First-principles data

Calculations on MoPO₄ (Cmcm) with r²SCAN+U yield a cell volume V (Z = 4) of 284.2 Å³. With PBEsol, we obtain for FrGaS2 (C2/c) a cell volume V of 497.4 Å³, a number of formula units Z of 4 and a volume per atom of 31.09 Å³. Calculations on Sn₂Ge₄Se₃Te₃ (Cm) with PBEsol yield a volume of the conventional unit cell of 618.1 Å³ and a number of formula units Z of 2. With PET-OMat-S (machine-learned potential), we obtain for K₂TiF₆ (potassium hexafluorotitanate(IV)) (P-3m1) a cell volume V of 140.1 Å³ and a number of formula units Z of 1. With r²SCAN+D3(BJ)-ATM, we obtain for Sn₃SiGe (R3m) a volume of the unit cell (hexagonal axes, 30 atoms) of 872.3 Å³ and a volume per atom of 29.08 Å³. Calculations on NaInSn₂P₄ (I-4) with r2SCAN yield a volume of the unit cell (Z = 2) of 422.6 Å³. Calculations on Fr₂Se₃ (Cmc2₁) with PBEsol yield a cell volume V of 751.6 Å³, a number of formula units Z of 4 and a volume per atom of 37.58 Å³. Calculations on LaRh (Cmcm) with rVV10 yield a unit cell volume of 197.0 Å³ and a number of atoms in the cell of 8. Calculations on Ti₂MoGa (P4/mmm) with r2SCAN yield a unit cell volume of 63.08 Å³ and a number of atoms in the cell of 4. With PBEsol, we obtain for Hf3Pd2Sn3 (P-62m) a unit cell volume of 158.1 Å³, a number of formula units Z of 1 and a volume per atom of 19.76 Å³. Calculations on LiMn₂GaO₄ (I-42m) with HSE06 (remark: not the ground state) yield a volume of the conventional unit cell of 196.4 Å³ and a number of formula units Z of 2. Calculations on cubic boron arsenide (F-43m) with GFN1-xTB (tight binding) yield a volume of the conventional unit cell of 104.5 Å³ and a number of atoms in the cell of 8. With vdW-DF-cx, we obtain for CuSnO2 (P4mm) (remark: doubtful: it relaxed to a cell whose proportions differ from the given one's by over 8%) a conventional cell volume (Z = 1) of 58.45 Å³. With r2SCAN, we obtain for Sc₄Ir₂Pt (Fd-3m) a volume of the unit cell of 2158 Å³ and a number of atoms in the cell of 112. With PBE, we obtain for In₃GaAs₂Sb₂ (P-4m2) a unit cell volume of 251.3 Å³, a number of formula units Z of 1 and a volume per atom of 31.41 Å³. With r2SCAN, we obtain for CuMn₂Cr₂Se₆ (R-3) a unit-cell volume (hexagonal axes) of 649.1 Å³ and a number of formula units Z of 3.